Compound  Space group  System  Method  Remark  Result  lab value
Ti4CN3  Pm-3m  -  r2SCAN with the coupling to phonons  -  Sommerfeld constant from r2SCAN with any spin-orbit coupling correction included 10.71 mJ/(mol K²)  -
monoclinic NbAlO4  -  point defect W_Nb  r2SCAN with HSE06 band edges  further charges may be stable  zero-phonon line energy E_ZPL for capture of a hole by the defect with charge 0 4.08 eV; structural relaxation energy after a defect of charge 0 captures a hole 0.86 eV; average phonon energy for hole capture in charge state 0 92 meV; emission peak energy for radiative hole capture in charge state 0 3.23 eV  -
In5Pt3Ca2  No. 36  -  r2SCAN  -  computed energy band gap 0.00 eV  -
C15 Mo2Zr  -  -  r2SCAN  -  pressure shift rate of the highest-frequency vibrational mode 3.5 cm-1/GPa; Grüneisen parameter of the highest-frequency mode 2.15; γ_min for phonon modes with ω ≥ 50 cm-1 0.2; volumetric elastic modulus 196 GPa  bulk modulus = 200.4 GPa (C15 Laves, polycrystal, sample with 5% Mo, corrected for porosity, ultrasonic pulse-echo)
Fe3Si2O8  P21/c  at 300 K  r2SCAN+U  -  wavenumber below which modes carry 50% of the heat in a polycrystal with 100 nm grains 93 1/cm; wavenumber below which modes carry 90% of the heat in a polycrystal with 100 nm grains 222 1/cm  -
Sn3Pt4PdSr2  No. 115  -  r2SCAN  -  computed Eg^SOC 0.00 eV  -
Pd2MgLu2  No. 127  -  r2SCAN  -  bulk modulus B0 88 GPa  -
GaBP2  No. 160  +3% uniaxial strain along [1-100]  HSE03  -  computed energy band gap 0.86 eV  -
ZnCuYP2  No. 156  at 300 K  r2SCAN  -  κ_lat (a axis) 7.2 W/mK; phonon thermal conductivity along b 7.2 W/mK; c-axis lattice thermal conductivity 3.0 W/mK  -
InMg5  No. 38  -  rMS-RPBEl  -  electronic DOS in a window of about ±0.2 eV centered on the Fermi energy 0.417 states/eV per atom  -
ordered Ga0.25Al0.75As0.75Sb0.25  No. 8  -1.5% biaxial strain in the (100) plane  PBEsol  without LO-TO splitting  maximum zone-center phonon frequency (no LO-TO splitting) 361 1/cm  -
FeCoCaF6  No. 102  -  r2SCAN+U  -  r.m.s. amplitude of thermal vibration of F along the c-axis at T = 298 K 0.103 Å; root-mean-square displacement of fluorine perpendicular to the c axis at 298 K 0.137 Å  -